Calculated properties

With r2SCAN, we obtain for Sc₃Ti₄WN₈ (space group C2/m, No. 12) a density of 6.38 g/cm³, a cohesive energy of 6.64 eV/atom and a states at Fermi level of 0.37 per eV per atom.
Calculations on Sb₂SeS₂ (space group Pnma, No. 62) with r²SCAN+rVV10 yield a density of 4.57 g/cm³, an energy above competing phases of 89 meV/atom and a cohesive energy of 3.11 eV/atom.
With r2SCAN, we obtain for NiOs (space group P4/mmm, No. 123) a density of 16.78 g/cm³, an energy above competing phases of 240 meV/atom, a cohesive energy of 6.15 eV/atom and a states at Fermi level of 0.82 per eV per atom.
With r²SCAN+rVV10, we obtain for amorphous Si73Y11Al10Mg6 oxynitride with 20% N (remark: a learned potential made the glass) a density of 3.02 g/cm³.
With r²SCAN+D3(BJ), we obtain for Ti₂WMoS₂Se₆ (space group Pmm2, No. 25) a density of 6.159 g/cm³, a mean distance to the nearest neighbour of 2.489 Å, a lattice constant a of 3.323 Å, a lattice constant b of 12.66 Å, a lattice constant c of 5.853 Å and a mean distance from W to its 6 nearest neighbours of 2.530 Å.
Calculations on YZrRh (space group Pnma) with PBEsol yield a density of 7.25 g/cm³, an energy above competing phases of -22 meV/atom and a states at Fermi level of 0.94 per eV per atom.
With r²SCAN+U, we obtain for La3MoO7 (space group Pmn21) a density of 6.33 g/cm³.
With r²SCAN+rVV10, we obtain for amorphous Zr61Ti39 oxide (remark: a learned potential made the glass) a density of 4.986 g/cm³, a Young's modulus of 143.401 GPa, a mean coordination of the cations of 6.310, a mean bond length of 2.070 Å and a formation energy of -3.526 eV/atom.